r2SCAN gives Ba$_2$H$_3$I (P$\bar{3}$m1) a Fröhlich coupling constant for electrons of 1.61, a large electron polaron binding energy of 112.3 meV, a Fröhlich polaron mass for electrons of 0.678 m_e, a Fröhlich polaron coupling constant α$_h$ of valence-band holes of 1.73, a binding energy of the large hole polaron of 115.6 meV and a high-frequency dielectric constant ε$_∞$ used in the polaron model of 4.16.
r2SCAN predicts that Rb$_2$Si$_4$O$_9$ (P6$_3$/m) has a Fröhlich coupling constant for electrons of 2.19, a large electron polaron binding energy of 157.5 meV, a Fröhlich polaron mass for electrons of 0.672 m_e, a high-frequency dielectric constant ε$_∞$ used in the polaron model of 2.69 and a total (electronic + ionic) dielectric constant used for polaron modeling of 6.6.